Q: What does r2SCAN+U give for Cr3BO6 (space group Pnma, #62)?
A: The conduction-band density-of-states effective mass is 17 m₀, the N_c at 300 K is 1.8e+21 per cm³, the ΔE to next CB (same spin) is 0.00 eV, the effective mass (holes) is 24 m₀, the effective hole mass for density of states calculations is 19 m₀ and the VB effective density of states at 300 K is 2e+21 per cm³.

Task: estimate the r²SCAN result for RbCuCdO2 (space group P2/c).
Answer: conduction-band density-of-states effective mass 1.0 m₀, N_c at 300 K 2.5e+19 per cm³, splitting between the lowest and second-lowest conduction bands 1.48 eV, effective mass (holes) 2.4 m₀, effective hole mass for density of states calculations 2.7 m₀ and VB effective density of states at 300 K 1.1e+20 per cm³

Q: What does r2SCAN+U give for NaMgVCl6 (space group P-31c)?
A: The conduction-band density-of-states effective mass is 3.0 m₀, the N_c at 300 K is 1.3e+20 per cm³, the ΔE to next CB (same spin) is 0.00 eV, the energy of the opposite-spin conduction band minimum above the CBM is 1.24 eV, the effective mass (holes) is 6.0 m₀ and the effective hole mass for density of states calculations is 6.6 m₀.

Q: What does r²SCAN give for LiLa4AgO8 (space group Cmmm, #65)?
A: The conduction-band density-of-states effective mass is 3.1 m₀, the N_c at 300 K is 1.4e+20 per cm³, the splitting between the lowest and second-lowest conduction bands is 3.63 eV, the effective mass (holes) is 2.2 m₀, the effective hole mass for density of states calculations is 5.0 m₀ and the VB effective density of states at 300 K is 2.8e+20 per cm³.

Q: What does r2SCAN+rVV10 give for alphaII-VO(PO4)?
A: The conduction-band density-of-states effective mass is 6.5 m₀, the N_c at 300 K is 4.1e+20 per cm³, the splitting between the lowest and second-lowest conduction bands is 0.23 eV, the effective mass (holes) is 7.8 m₀, the effective hole mass for density of states calculations is 20 m₀ and the VB effective density of states at 300 K is 2.3e+21 per cm³.

Task: estimate the r²SCAN result for Ca3Nb4O12F2 (space group R-3m, #166).
Answer: conduction-band density-of-states effective mass 1.3 m₀, N_c at 300 K 3.5e+19 per cm³, splitting between the lowest and second-lowest conduction bands 0.00 eV, effective mass (holes) 2.4 m₀, effective hole mass for density of states calculations 7.7 m₀ and VB effective density of states at 300 K 5.4e+20 per cm³

Task: estimate the r2SCAN+rVV10 result for C32H28Br2CuN4 (space group P-1).
Answer: conduction-band density-of-states effective mass 11 m₀, N_c at 300 K 9.1e+20 per cm³, ΔE to next CB (same spin) 1.76 eV, energy of the opposite-spin conduction band minimum above the CBM 1.77 eV, effective hole mass for density of states calculations 9.9 m₀ and VB effective density of states at 300 K 7.9e+20 per cm³

Task: estimate the r²SCAN result for Rb2Pd3PtO6 (space group R-3m, #166).
Answer: conduction-band density-of-states effective mass 12 m₀, N_c at 300 K 9.9e+20 per cm³, splitting between the lowest and second-lowest conduction bands 0.06 eV, effective mass (holes) 2.2 m₀, effective hole mass for density of states calculations 6.8 m₀ and VB effective density of states at 300 K 4.4e+20 per cm³

Q: What does r2SCAN+rVV10 give for C2H12Br4HgN6 (space group C2/c, #15)?
A: The conduction-band density-of-states effective mass is 0.95 m₀, the N_c at 300 K is 2.3e+19 per cm³, the splitting between the lowest and second-lowest conduction bands is 0.20 eV, the effective mass (holes) is 5.0 m₀, the effective hole mass for density of states calculations is 4.1 m₀ and the VB effective density of states at 300 K is 2.1e+20 per cm³.

Q: What does r²SCAN give for Mn2GeTe2F2 (space group P-4m2, #115)?
A: The conduction-band density-of-states effective mass is 2.2 m₀, the N_c at 300 K is 7.9e+19 per cm³, the ΔE to next CB (same spin) is 0.00 eV, the effective mass (holes) is 0.43 m₀, the effective hole mass for density of states calculations is 1.1 m₀ and the VB effective density of states at 300 K is 2.8e+19 per cm³.

Q: What does r2SCAN+rVV10 give for BaLa2Te4 (space group Pnma)?
A: The conduction-band density-of-states effective mass is 0.56 m₀, the N_c at 300 K is 1e+19 per cm³, the splitting between the lowest and second-lowest conduction bands is 0.21 eV, the effective mass (holes) is 0.69 m₀, the effective hole mass for density of states calculations is 0.73 m₀ and the VB effective density of states at 300 K is 1.6e+19 per cm³.

Task: estimate the r2SCAN+rVV10 result for Ba2ScPaS6 (space group P21/c, #14).
Answer: conduction-band density-of-states effective mass 15 m₀, N_c at 300 K 1.4e+21 per cm³, splitting between the lowest and second-lowest conduction bands 0.00 eV, effective mass (holes) 2.7 m₀, effective hole mass for density of states calculations 6.2 m₀ and VB effective density of states at 300 K 3.9e+20 per cm³